DFT results

Crystal  Space group  System  Functional  Remark  Result
rhombohedral RhInSr₃O₆  No. 167  point defect F(O), at the allowed chemical potentials that minimize its formation energy  r²SCAN with HSE06 band edges  further charges may be stable  formation energy with Fermi level at valence band top (charge +1) -0.15 eV; formation energy with Fermi level at valence band top (charge 0) 2.14 eV; formation energy with Fermi level at valence band top (charge -1) 4.87 eV
P-3m1 Co2AlSi2(0001) on Fm-3m Ni(111)  -  -  r²SCAN+rVV10  -  work of separation 3.90 J/m²; shortest distance across 2.14 Å; contact potential -0.0660 eV
glassy Ge₀.₄₅Si₀.₁₆Se₀.₃₉  -  -  r²SCAN with HSE06's shift  a learned potential made the glass  refractive index at 1550 nm 3.617
tetragonal CdMg₂As₂  No. 142  -  r2SCAN  -  volume 24.3 Å³ per atom
tetragonal InZn₂Zr₃  No. 123  -  r2SCAN  -  quadrupole coupling size (In) 206 MHz; highest NQR line (In) 34.4 MHz
rhombohedral YLa₃Ba₄Te₈  No. 166  point defect Ca(Ba) (site 1 of 2), 1 in every 8 substituted  r2SCAN  -  substitution energy 0.94 eV
tetragonal Ni₃CoCa₂P₄  No. 115  -  PBEsol  -  lattice constant a 3.883 Å; lattice constant c 9.240 Å; density 5.233 g/cm³; mean distance to the nearest neighbour 2.405 Å
C10H5Cl2NO2  P-1  -  evGW0@r²SCAN  -  computed smallest direct gap 5.492 eV
tetragonal CdCaO₂  No. 129  -  LDA  -  volume 12.8 Å³ per atom
hexagonal V₄GePN₂  No. 187  -  r2SCAN  -  volume 11.3 Å³ per atom
triclinic LiNpO₆As  No. 2  -  r2SCAN  -  magnetisation 0.091 T
tetragonal Pt₂MgScSr  No. 119  -  r2SCAN  -  interband ε2 (0.5 eV) 42; interband ε2 (0.75 eV) 31; interband ε2 (1 eV) 24; interband ε2 (1.25 eV) 19; interband ε2 (1.5 eV) 17; interband ε2 (2 eV) 12
Cu4ZnS5  P3m1  -  r2SCAN  -  net magnetic moment 0.00 μB per atom
BaAu2Al2  C2/c  -  r2SCAN  metallic, and in good metals electrons carry most of the heat  bulk over shear modulus 3.07; longitudinal sound speed 3.49 km/s; transverse sound speed 1.66 km/s; mean sound speed 1.87 km/s; Debye temperature 191 K; minimum lattice thermal conductivity 0.45 W/(m K)
orthorhombic AgLaBaSe₂S  No. 63  point defect V(La), at the allowed chemical potentials that minimize its formation energy  r²SCAN+rVV10 with HSE06 band edges  further charges may be stable  formation energy with Fermi level in mid gap 1.73 eV
olivine-type Mg₂SiS₄  No. 62  -  HSE06  -  electronic permittivity 4.54; refractive index 2.13; birefringence 0.098; reflectance below the gap 0.131; electronic polarisability 18.1 Å³ per formula unit